Formula  Symmetry  Case  Theory  Result  measured
Co2Ni2Pd  #12  -  PBEsol+DMFT  electronic heat capacity coefficient γ 135.40 mJ/(mol K²)  -
BeP2  C2/c  -  r²SCAN  volume at 300 K 15.95 Å³/atom; density at 300 K 2.46 g/cm³; static bulk modulus 95 GPa; bulk modulus at 0 K 92 GPa; bulk modulus at 300 K 91 GPa; heat capacity at constant pressure at 300 K 54.9 J/(mol K)  BeP2 (phase not stated): density = 2.49 g/cm³
MgRu2Zr3  #123  -  r²SCAN  energy above hull 63 meV/atom; cohesive energy 5.65 eV/atom; states at Fermi level 0.27 per eV per atom; unenhanced Sommerfeld coefficient 3.84 mJ/(mol K²); density 7.42 g/cm³  -
F5O2Sn  #5  -  r2SCAN+rVV10  isochoric heat capacity (50 K) 48.8 J/(mol K); isochoric heat capacity (100 K) 96.0 J/(mol K); isochoric heat capacity (200 K) 143.2 J/(mol K); isochoric heat capacity (298 K) 164.0 J/(mol K); isochoric heat capacity (600 K) 185.6 J/(mol K); isochoric heat capacity (1000 K) 192.8 J/(mol K)  -
MoSnTi  #139  -  r²SCAN  energy above hull 97 meV/atom; cohesive energy 4.68 eV/atom; states at Fermi level 0.85 per eV per atom; unenhanced Sommerfeld coefficient 6.00 mJ/(mol K²); density 7.63 g/cm³; formation energy with spin-orbit coupling -0.153 eV/atom  -
RhRuScTi  #99  -  r²SCAN  energy above hull 76 meV/atom; cohesive energy 5.99 eV/atom; states at Fermi level 0.25 per eV per atom; unenhanced Sommerfeld coefficient 2.36 mJ/(mol K²); density 7.96 g/cm³  -
TaV3Ga2C2  P3m1  -  r²SCAN  energy above hull 19 meV/atom; cohesive energy 5.93 eV/atom; states at Fermi level 0.52 per eV per atom; unenhanced Sommerfeld coefficient 9.84 mJ/(mol K²); density 8.29 g/cm³; formation energy with spin-orbit coupling -0.567 eV/atom  -
Ba2Rh2Zn  #166  -1.6% (0001) biaxial strain  PBEsol+DMFT  electronic heat capacity coefficient γ 9.990 mJ/(mol K²)  -
Ni3O14Y4Zr  #166  -  r2SCAN+U, harmonic  ratio of the lowest phonon gap's upper edge to its lower (1 if there is no gap) by r2SCAN+U 1.02; zero-point energy by r2SCAN+U 69.1 meV per atom; vibrational entropy at 298 K by r2SCAN+U 387 J/(mol K)  -
Th3TlC2  P63/mmc  -  r2SCAN, harmonic  ratio of the lowest phonon gap's upper edge to its lower (1 if there is no gap) by r2SCAN 2.13; zero-point energy by r2SCAN 31.9 meV per atom; vibrational entropy at 298 K by r2SCAN 230.4 J/(mol K)  -
LaNiP2  I-4m2  -  r²SCAN  energy above hull 61 meV/atom; cohesive energy 4.95 eV/atom; states at Fermi level 0.42 per eV per atom; unenhanced Sommerfeld coefficient 3.92 mJ/(mol K²); density 5.84 g/cm³  -
Ga6La2Ru  #225  -  r²SCAN  energy above hull 39 meV/atom; cohesive energy 4.12 eV/atom; states at Fermi level 0.64 per eV per atom; unenhanced Sommerfeld coefficient 13.50 mJ/(mol K²); density 7.37 g/cm³  -